Computed values

Calculations on alpha-CsSnBr₃ with vdW-DF-cx yield a unit cell volume (5 atoms) of 199.2 Å³.

With PBE+D3(BJ), we obtain for BiSbSTe2 (space group R3m) a cell volume V (hexagonal axes, Z = 3) of 444.0 Å³.

With hybrid DFT (HSE06), we obtain for ZrAu5P (space group P4/mmm) a volume of the conventional unit cell of 130.6 Å³, a number of atoms in the cell of 7 and a volume per atom of 18.66 Å³.

With DFT (PBE), we obtain for K₃OCl (space group R3̄c) a unit cell volume (hexagonal axes) of 842.1 Å³ and a number of formula units Z of 6.

Calculations on Ba4Fe3MoO12 (space group P4/mmm) with r2SCAN+U yield a volume of the conventional unit cell of 259.2 Å³, a number of atoms in the cell of 20 and a volume per atom of 12.96 Å³.

Calculations on 4H-SiC with DFT (PBE) yield a cell volume (Z = 4) of 83.87 Å³.

Calculations on Pb₄CdTe₂Se₃ (space group Cm) with PET-OMat-S (machine-learned potential) yield a unit cell volume (Z = 2) of 615.5 Å³.

With PET-OMat-S (machine-learned potential), we obtain for TaCoSi (space group P4̄2m) a conventional cell volume (12 atoms) of 182.7 Å³.

Calculations on Rb₄Ge₃SiTe₆ (space group P2₁) with r2SCAN+rVV10 yield a unit cell volume of 1036 Å³ and a number of formula units Z of 2.

Calculations on GaAl₃N₄ (space group Pmm2) with DFT (PBE) yield a unit cell volume of 87.38 Å³ and a number of atoms in the cell of 8.

With DFT (r2SCAN), we obtain for LaPd₂As (space group Pnma) a cell volume (16 atoms) of 323.4 Å³ and a volume per atom of 20.21 Å³.

Calculations on HfTiIr₂Si₄ (space group Pm) with DFT (PBEsol) yield a unit cell volume of 116.2 Å³ and a number of atoms in the cell of 8.

With DFT (PBEsol), we obtain for CsUAuS₃ (space group Cmcm) a volume of the conventional unit cell of 624.2 Å³, a number of atoms in the cell of 24 and a volume per atom of 26.01 Å³.

Calculations on MgZr₂ON₂ (space group I4/mmm) with DFT (PBE) yield a unit cell volume (Z = 2) of 138.8 Å³ and a volume per atom of 11.57 Å³.

With GAM, we obtain for Yb₃InC (space group Pm3̄m) a cell volume V (5 atoms) of 132.2 Å³.

With r2SCAN+rVV10, we obtain for Nb₂O₅ (space group P2₁/m) a unit cell volume of 172.8 Å³, a number of formula units Z of 2 and a volume per atom of 12.34 Å³.

With DFT (r2SCAN), we obtain for Mo₄C (space group I4₁/amd) a unit-cell volume (20 atoms) of 276.4 Å³.

Calculations on AgScTe₂ (space group R3̄m) with DFT (r2SCAN) yield a volume of the unit cell (hexagonal axes) of 322.7 Å³ and a number of formula units Z of 3.

With PET-OMat-S (machine-learned potential), we obtain for TlIn₃S₄ (space group I4̄2m) a unit cell volume of 425.2 Å³, a number of formula units Z of 2 and a volume per atom of 26.57 Å³.

With HSE06+D3(BJ), we obtain for C2I4S2 (space group P21/c) a conventional cell volume (16 atoms) of 466.0 Å³.

Calculations on Ta₃Nb₂N₅ (space group Amm2) with DFT (PBEsol) yield a cell volume (20 atoms) of 213.1 Å³.

Calculations on RuPdSi₂ (space group Fm3̄m) with SCAN yield a conventional cell volume (16 atoms) of 207.3 Å³ and a volume per atom of 12.96 Å³.

Calculations on NiP (space group Pbca) with DFT (PBEsol) yield a cell volume V of 196.1 Å³ and a number of atoms in the cell of 16.

With DFT (PBEsol), we obtain for InGa3BSb5 (space group R3m) a cell volume (hexagonal axes) of 825.5 Å³, a number of atoms in the cell of 30 and a volume per atom of 27.52 Å³.